{"formula": "B2 TiRu", "sg": "Pm-3m", "case": "-0.5% uniaxial strain along [111]", "xc": "PBEsol+DMFT", "electronic heat capacity coefficient γ [mJ/(mol K²)]": 1.316}
{"formula": "Al2CS", "sg": "#115", "xc": "DFT-r2SCAN", "lowest optical phonon at the zone centre (negative if imaginary) [cm⁻¹]": 236.7, "mean linear thermal expansion coefficient at 300 K [10⁻⁶/K]": 4.370, "thermal expansion coefficient across the c axis at 300 K [10⁻⁶/K]": 3.181, "thermal expansion coefficient along the c axis at 300 K [10⁻⁶/K]": 6.746, "mean Grüneisen parameter at 300 K": 0.809, "heat capacity at constant pressure at 300 K [J/(mol K)]": 73.04}
{"formula": "BeSiP2", "sg": "#122", "xc": "DFT-r2SCAN", "lowest optical phonon at the zone centre (negative if imaginary) [cm⁻¹]": 198.4, "mean linear thermal expansion coefficient at 300 K [10⁻⁶/K]": 3.962, "mean Grüneisen parameter at 300 K": 0.640, "heat capacity at constant pressure at 300 K [J/(mol K)]": 74.72, "entropy at 298.15 K [J/(mol K)]": 64.72}
{"formula": "wurtzite ZnSe", "sg": "P63mc", "case": "at 4 GPa", "xc": "DFT-PBEsol", "entropy at 298.15 K [J/(mol K)]": 71.08, "experiment": "ZnSe (cubic, F-43m) at ambient pressure: standard entropy = 71.1 J/(mol K) (298 K)"}